Computed values

Calculations on monoclinic sodium antimony disulfide with HSE06 with spin–orbit coupling yield an intrinsic thermopower at 900 K of -78 uV/K. Calculations on InF in P4/nmm with r2SCAN with spin–orbit coupling (remark: The undoped crystal's own electrons and holes change the coefficient by 10 μV/K or more up to 10²¹ per cm³ at 300 K, up to 10²¹ at 600 K and up to 10²¹ at 900 K, and the second set's often at heavier doping and lower temperature too. Those values, of which some even have their sign reversed, hang on the overlap, and on giving electrons and holes the same relaxation time. r2SCAN can close a real gap. HSE06 gives these bands no gap) yield a S_a (undoped, 300 K) of -11 uV/K, a S_a (undoped, 600 K) of -21 uV/K, a S_a (undoped, 900 K) of -31 uV/K, a Seebeck coefficient along c at zero doping and T = 300 K of 4 uV/K, a Seebeck coefficient along c at zero doping and T = 600 K of 9 uV/K and a Seebeck coefficient along c at zero doping and T = 900 K of 13 uV/K. With r2SCAN with spin–orbit coupling, we obtain for bromine chloride in Cmcm, #63 an intrinsic thermopower at 900 K of 220 uV/K. Calculations on Sr3CaTe4 in Cmmm with r2SCAN with spin–orbit coupling yield an intrinsic thermopower at 900 K of -290 uV/K. Calculations on CuHgInTe3 in Cm with HSE06 with spin–orbit coupling yield an intrinsic thermopower along the most conductive direction at 300 K of -465 uV/K, an intrinsic thermopower along the most conductive direction at 600 K of -234 uV/K, an intrinsic thermopower along the most conductive direction at 900 K of -163 uV/K, an intrinsic thermopower along the second most conductive direction at 300 K of -341 uV/K, an intrinsic thermopower along the second most conductive direction at 600 K of -176 uV/K and an intrinsic thermopower along the second most conductive direction at 900 K of -116 uV/K. Calculations on In2SbP in I-42d, #122 with r2SCAN with spin–orbit coupling (remark: The undoped crystal's own electrons and holes change the coefficient by 10 μV/K or more up to 10¹⁸ per cm³ at 600 K and up to 10¹⁹ at 900 K, and the second set's often at heavier doping and lower temperature too. Those values, of which some even have their sign reversed, hang on the gap, and on giving electrons and holes the same relaxation time. r2SCAN usually makes a gap too narrow. HSE06 gives these bands a gap of 0.69 eV) yield an intrinsic thermopower at 300 K of -532 uV/K, an intrinsic thermopower at 600 K of -270 uV/K and an intrinsic thermopower at 900 K of -179 uV/K. With r2SCAN with spin–orbit coupling, we obtain for protactinium oxytribromide in C2/m, #12 an intrinsic thermopower along the most conductive direction at 900 K of 730 uV/K, an intrinsic thermopower along the second most conductive direction at 900 K of 1064 uV/K and an intrinsic thermopower along the third most conductive direction at 900 K of 1151 uV/K. Calculations on SrMg2Bi2 in P-3m1, #164 with HSE06 with spin–orbit coupling yield a S_a (undoped, 300 K) of -606 uV/K, a S_a (undoped, 600 K) of -272 uV/K, a S_a (undoped, 900 K) of -195 uV/K, a Seebeck coefficient along c at zero doping and T = 300 K of -597 uV/K, a Seebeck coefficient along c at zero doping and T = 600 K of -23 uV/K and a Seebeck coefficient along c at zero doping and T = 900 K of 120 uV/K. Calculations on Hf3Pt4Bi2Sb2 in I-42m, #121 with HSE06 with spin–orbit coupling yield an intrinsic thermopower at 600 K of -176 uV/K and an intrinsic thermopower at 900 K of -126 uV/K. Calculations on kermesite (Sb2OS2) in P-1 with HSE06 with spin–orbit coupling yield an intrinsic thermopower along the most conductive direction at 900 K of -908 uV/K, an intrinsic thermopower along the second most conductive direction at 900 K of 309 uV/K and an intrinsic thermopower along the third most conductive direction at 900 K of 1014 uV/K. Calculations on SrBiO3 in R-3c, #167 with r2SCAN with spin–orbit coupling (remark: The undoped crystal's own electrons and holes change the coefficient by 10 μV/K or more up to 10²¹ per cm³ at 300 K, up to 10²¹ at 600 K and up to 10²¹ at 900 K, and the second set's often at heavier doping and lower temperature too. Those values hang on the overlap, and on giving electrons and holes the same relaxation time. r2SCAN can close a real gap. HSE06 gives these bands no gap) yield an intrinsic thermopower at 300 K of 5 uV/K, an intrinsic thermopower at 600 K of 7 uV/K and an intrinsic thermopower at 900 K of 6 uV/K. Calculations on CuNbO3 in P2_1/c, #14 with HSE06 with spin–orbit coupling yield an intrinsic thermopower along the most conductive direction at 900 K of -521 uV/K, an intrinsic thermopower along the second most conductive direction at 900 K of -908 uV/K and an intrinsic thermopower along the third most conductive direction at 900 K of -869 uV/K. With r2SCAN with spin–orbit coupling, we obtain for Cs2ZrSe3 in Cmcm, #63 an intrinsic thermopower at 900 K of 31 uV/K. With r2SCAN with spin–orbit coupling, we obtain for Ag5VO4F2 in Amm2, #38 (remark: The undoped crystal's own electrons and holes change the coefficient by 10 μV/K or more up to 10¹⁹ per cm³ at 900 K, and the second set's often at heavier doping and lower temperature too. Those values hang on the gap, and on giving electrons and holes the same relaxation time. r2SCAN usually makes a gap too narrow. HSE06 gives these bands a gap of 1.97 eV) a S_a (undoped, 600 K) of -103 uV/K, a S_a (undoped, 900 K) of -95 uV/K, an intrinsic Seebeck coefficient along the b axis at 600 K of -867 uV/K, an intrinsic Seebeck coefficient along the b axis at 900 K of -612 uV/K, a Seebeck coefficient along c at zero doping and T = 600 K of -3 uV/K and a Seebeck coefficient along c at zero doping and T = 900 K of -97 uV/K. With r2SCAN with spin–orbit coupling, we obtain for cesium tetrachloroaurate(III) in C2/c, #15 an intrinsic thermopower along the most conductive direction at 900 K of -540 uV/K, an intrinsic thermopower along the second most conductive direction at 900 K of 233 uV/K and an intrinsic thermopower along the third most conductive direction at 900 K of 566 uV/K. Calculations on molybdic oxide in P4/nmm, #129 with HSE06 with spin–orbit coupling yield a S_a (undoped, 600 K) of -515 uV/K, a S_a (undoped, 900 K) of -354 uV/K, a Seebeck coefficient along c at zero doping and T = 600 K of 34 uV/K and a Seebeck coefficient along c at zero doping and T = 900 K of 286 uV/K. Calculations on TlScSe2 in R-3m with r2SCAN with spin–orbit coupling (remark: The undoped crystal's own electrons and holes change the coefficient by 10 μV/K or more up to 10¹⁸ per cm³ at 900 K, and the second set's often at heavier doping and lower temperature too. Those values hang on the gap, and on giving electrons and holes the same relaxation time. r2SCAN usually makes a gap too narrow. HSE06 gives these bands a gap of 0.88 eV) yield a S_a (undoped, 600 K) of 123 uV/K, a S_a (undoped, 900 K) of 63 uV/K, a Seebeck coefficient along c at zero doping and T = 600 K of 602 uV/K and a Seebeck coefficient along c at zero doping and T = 900 K of 414 uV/K. Calculations on SrCdGe in Pnma, #62 with r2SCAN with spin–orbit coupling (remark: The undoped crystal's own electrons and holes change the coefficient by 10 μV/K or more up to 10²⁰ per cm³ at 300 K, up to 10²⁰ at 600 K and up to 10²¹ at 900 K, and the second set's often at heavier doping and lower temperature too. Those values, of which some even have their sign reversed, hang on the overlap, and on giving electrons and holes the same relaxation time. r2SCAN can close a real gap. HSE06 gives these bands no gap) yield an intrinsic thermopower at 300 K of -24 uV/K, an intrinsic thermopower at 600 K of -31 uV/K and an intrinsic thermopower at 900 K of -35 uV/K. Calculations on AgAsO3 in C2/m, #12 with r2SCAN with spin–orbit coupling (remark: The undoped crystal's own electrons and holes change the coefficient by 10 μV/K or more up to 10¹⁹ per cm³ at 900 K, and the second set's often at heavier doping and lower temperature too. Those values, of which some even have their sign reversed, hang on the gap, and on giving electrons and holes the same relaxation time. r2SCAN usually makes a gap too narrow. HSE06 gives these bands a gap of 1.97 eV) yield an intrinsic thermopower at 600 K of -442 uV/K and an intrinsic thermopower at 900 K of -326 uV/K. Calculations on Cu2HgSnSe3S in Cm with r2SCAN with spin–orbit coupling (remark: The undoped crystal's own electrons and holes change the coefficient by 10 μV/K or more up to 10¹⁹ per cm³ at 300 K, up to 10²⁰ at 600 K and up to 10²⁰ at 900 K, and the second set's often at heavier doping and lower temperature too. Those values, of which some even have their sign reversed, hang on the gap, and on giving electrons and holes the same relaxation time. r2SCAN can close a real gap. HSE06 gives these bands a gap of 0.40 eV) yield an intrinsic thermopower at 300 K of -57 uV/K, an intrinsic thermopower at 600 K of -53 uV/K and an intrinsic thermopower at 900 K of -64 uV/K. Calculations on Pb2Se5 in P1, #1 with HSE06 with spin–orbit coupling yield an intrinsic thermopower along the third most conductive direction at 300 K of -179 uV/K, an intrinsic thermopower along the third most conductive direction at 600 K of 324 uV/K and an intrinsic thermopower along the third most conductive direction at 900 K of 204 uV/K. Calculations on CuSi2P3 in Cc, #9 with r2SCAN with spin–orbit coupling (remark: The undoped crystal's own electrons and holes change the coefficient by 10 μV/K or more up to 10¹⁸ per cm³ at 600 K and up to 10¹⁹ at 900 K, and the second set's often at heavier doping and lower temperature too. Those values, of which some even have their sign reversed, hang on the gap, and on giving electrons and holes the same relaxation time. r2SCAN usually makes a gap too narrow. HSE06 gives these bands a gap of 0.98 eV) yield an intrinsic thermopower along the third most conductive direction at 300 K of 812 uV/K, an intrinsic thermopower along the third most conductive direction at 600 K of 198 uV/K and an intrinsic thermopower along the third most conductive direction at 900 K of -349 uV/K. Calculations on Ca2Sb in I4/mmm, #139 with HSE06 with spin–orbit coupling yield an intrinsic thermopower at 300 K of -195 uV/K, an intrinsic thermopower at 600 K of -190 uV/K and an intrinsic thermopower at 900 K of -184 uV/K. With r2SCAN with spin–orbit coupling, we obtain for LiCa2C3H in P4/mbm an intrinsic thermopower at 900 K of 316 uV/K. Calculations on AgAuTe in C2/m, #12 with HSE06 with spin–orbit coupling yield an intrinsic thermopower at 300 K of 5 uV/K, an intrinsic thermopower at 600 K of 11 uV/K and an intrinsic thermopower at 900 K of 16 uV/K. Calculations on GeAsTe3 in P-31m, #162 with r2SCAN with spin–orbit coupling (remark: The undoped crystal's own electrons and holes change the coefficient by 10 μV/K or more up to 10¹⁹ per cm³ at 600 K and up to 10²⁰ at 900 K, and the second set's often at heavier doping and lower temperature too. Those values, of which some even have their sign reversed, hang on the gap, and on giving electrons and holes the same relaxation time. r2SCAN usually makes a gap too narrow. HSE06 gives these bands a gap of 0.53 eV) yield a S_a (undoped, 300 K) of -379 uV/K, a S_a (undoped, 600 K) of -178 uV/K, a S_a (undoped, 900 K) of -106 uV/K, a Seebeck coefficient along c at zero doping and T = 600 K of -67 uV/K and a Seebeck coefficient along c at zero doping and T = 900 K of -45 uV/K. Calculations on NaCl-type lanthanum bismuthide with r2SCAN with spin–orbit coupling (remark: The undoped crystal's own electrons and holes change the coefficient by 10 μV/K or more up to 10²⁰ per cm³ at 300 K, up to 10²⁰ at 600 K and up to 10²¹ at 900 K, and the second set's often at heavier doping and lower temperature too. Those values, of which some even have their sign reversed, hang on the overlap, and on giving electrons and holes the same relaxation time. r2SCAN can close a real gap. HSE06 gives these bands no gap) yield an intrinsic thermopower at 300 K of -11 uV/K, an intrinsic thermopower at 600 K of -17 uV/K and an intrinsic thermopower at 900 K of -17 uV/K. With HSE06 with spin–orbit coupling, we obtain for c-zirconium(IV) nitride an intrinsic thermopower at 900 K of -288 uV/K. Calculations on Ba6AsP3 in R3, #146 with HSE06 with spin–orbit coupling yield an intrinsic thermopower at 900 K of -662 uV/K. Calculations on ZrTiSe4 in P2/m with HSE06 with spin–orbit coupling yield an intrinsic thermopower along the most conductive direction at 300 K of 181 uV/K, an intrinsic thermopower along the most conductive direction at 600 K of 88 uV/K, an intrinsic thermopower along the most conductive direction at 900 K of 52 uV/K, an intrinsic thermopower along the second most conductive direction at 300 K of 254 uV/K, an intrinsic thermopower along the second most conductive direction at 600 K of 96 uV/K and an intrinsic thermopower along the second most conductive direction at 900 K of 41 uV/K. With r2SCAN with spin–orbit coupling, we obtain for palladium sulfite in P2_1/m, #11 (remark: The undoped crystal's own electrons and holes change the coefficient by 10 μV/K or more up to 10¹⁹ per cm³ at 900 K, and the second set's often at heavier doping and lower temperature too. Those values hang on the gap, and on giving electrons and holes the same relaxation time. r2SCAN usually makes a gap too narrow. HSE06 gives these bands a gap of 2.38 eV) an intrinsic thermopower at 600 K of -614 uV/K and an intrinsic thermopower at 900 K of -474 uV/K. Calculations on CdGa2SnAs4 in I-42m, #121 with r2SCAN with spin–orbit coupling (remark: The undoped crystal's own electrons and holes change the coefficient by 10 μV/K or more up to 10¹⁹ per cm³ at 600 K and up to 10¹⁹ at 900 K, and the second set's often at heavier doping and lower temperature too. Those values, of which some even have their sign reversed, hang on the gap, and on giving electrons and holes the same relaxation time. r2SCAN usually makes a gap too narrow. HSE06 gives these bands a gap of 0.57 eV) yield a S_a (undoped, 300 K) of -288 uV/K, a S_a (undoped, 600 K) of -150 uV/K, a S_a (undoped, 900 K) of -107 uV/K, a Seebeck coefficient along c at zero doping and T = 300 K of -293 uV/K, a Seebeck coefficient along c at zero doping and T = 600 K of -150 uV/K and a Seebeck coefficient along c at zero doping and T = 900 K of -106 uV/K.